DFT results

GGA-PBEsol gives In2AlSb3 (indium aluminum antimonide) (Cmc21) a volume of the conventional unit cell (Z = 4) of 782.4 Å³.

GGA-PBEsol predicts that ZrCu3 intermetallic (P63/mmc) has a volume of the unit cell of 113.4 Å³ and a number of atoms in the cell of 8.

r2SCAN+D3(BJ)-ATM predicts that orthorhombic PVO4 (Cmcm) (remark: not the ground state) has a unit-cell volume (Z = 4) of 255.7 Å³.

r²SCAN predicts that Hf3SiO8 (I-42m) has a volume of the unit cell (24 atoms) of 253.3 Å³.

HSEsol predicts that LuBi3O6 (R3) has a unit cell volume (hexagonal axes) of 456.9 Å³, a number of atoms in the cell of 30 and a volume per atom of 15.23 Å³.

SevenNet-l3i5+D3(BJ) (machine-learned potential) predicts that RbNa2LaI6 (rubidium sodium lanthanum iodide) (R3) has a cell volume V (hexagonal axes, 30 atoms) of 1272 Å³.

PET-OMat-S (machine-learned potential) predicts that VFe2S4 (vanadium iron sulfide) (Pm) has a conventional cell volume (Z = 2) of 224.8 Å³.

SevenNet-l3i5 (machine-learned potential) predicts that Ti2PbSnO6 (R-3) has a volume of the conventional unit cell (hexagonal axes, 30 atoms) of 473.5 Å³.

r²SCAN gives Y3B (yttrium boride) (R-3m) a volume of the unit cell (hexagonal axes, 12 atoms) of 332.0 Å³.

MACE-MPA-0 (machine-learned potential) predicts that tetragonal double perovskite Sr2GaSbO6 has a unit-cell volume of 254.2 Å³, a number of formula units Z of 2 and a volume per atom of 12.71 Å³.

BLYP gives Mg2ZnO3 (P-3m1) a cell volume V of 60.78 Å³ and a number of formula units Z of 1.

PBE+U predicts that magnetite (Fe3O4) (Fd-3m) has a cell volume of 619.9 Å³ and a number of formula units Z of 8.

r²SCAN gives Hg2Zn2SeS3 (C2) a volume of the unit cell (16 atoms) of 372.7 Å³.

PET-OMat-S+D3(BJ) (machine-learned potential) predicts that In6Ga2Se5S3 (Pm) has a unit cell volume of 433.4 Å³, a number of atoms in the cell of 16 and a volume per atom of 27.09 Å³.

r²SCAN predicts that NaV5Se8 (sodium vanadium selenide) (Cm) has a volume of the conventional unit cell (28 atoms) of 588.3 Å³ and a volume per atom of 21.01 Å³.

MACE-MPA-0 (machine-learned potential) predicts that UPb2TeO8 (P21/c) has a unit cell volume of 375.3 Å³, a number of atoms in the cell of 24 and a volume per atom of 15.64 Å³.

DFT-LDA gives Mg2Cd2HgSe5 (magnesium cadmium mercury selenide) (Imm2) a cell volume V of 539.9 Å³ and a number of formula units Z of 2.

PBE+U predicts that SnFe3Mn4O12 (tin iron manganese oxide) (Im-3) has a unit cell volume of 427.6 Å³, a number of formula units Z of 2 and a volume per atom of 10.69 Å³.

r2SCAN+rVV10 gives C20H20Br4O8 (P-1) a conventional cell volume (Z = 1) of 573.6 Å³.

r²SCAN gives Cu2GeSe3 (Cc) a unit-cell volume of 517.1 Å³ and a number of atoms in the cell of 24.

PET-OMAD-S (machine-learned potential) predicts that SnGeS4 (I-4) has a cell volume V (12 atoms) of 306.3 Å³.

PET-OMAD-S (machine-learned potential) predicts that AlB2-type HfB2 (P6/mmm) has a volume of the conventional unit cell (Z = 1) of 29.27 Å³ and a volume per atom of 9.757 Å³.

SevenNet-0 (machine-learned potential) gives MoCu3RuNi3 intermetallic (Cm) a unit-cell volume (32 atoms) of 394.1 Å³.

r2SCAN+rVV10 predicts that Rb2CePaTe4 (P2/m) has a cell volume V of 310.7 Å³, a number of formula units Z of 1 and a volume per atom of 38.84 Å³.

mBEEF gives Mn2FeGa (F-43m) (remark: doubtful) a unit cell volume of 198.5 Å³ and a number of atoms in the cell of 16.

r2SCAN+D4 gives GaF3 (gallium fluoride) (P63/mmc) a unit cell volume (Z = 2) of 116.5 Å³.

PET-OMat-S (machine-learned potential) gives TaMoCo5Pt (Amm2) a cell volume of 199.4 Å³, a number of formula units Z of 2 and a volume per atom of 12.47 Å³.

GGA-PBEsol predicts that ScAlTa2O8 (scandium aluminum tantalum oxide) (Cmmm) has a conventional cell volume (24 atoms) of 264.8 Å³.

r2SCAN+D4 predicts that B1 CaSe has a cell volume V (8 atoms) of 207.1 Å³.

r²SCAN predicts that Cu2Ga2Se3Te (C2) has a volume of the unit cell of 370.1 Å³, a number of atoms in the cell of 16 and a volume per atom of 23.13 Å³.

r2SCAN+U predicts that Li2CoO3 (C2/m) has a volume of the unit cell (Z = 4) of 190.8 Å³ and a volume per atom of 7.950 Å³.

GGA-PBEsol predicts that NiPd6Sn intermetallic (P4/mmm) has a unit cell volume (8 atoms) of 117.4 Å³.